First-principles data

hybrid DFT (HSE06) predicts that ordered CdSe0.5S0.5 [Pna21, no. 33] has a unit-cell volume (16 atoms) of 434.6 Å³.
PET-OMAD-S (machine-learned potential) predicts that InB2P2Sb [P3m1, no. 156] has a cell volume (6 atoms) of 107.0 Å³.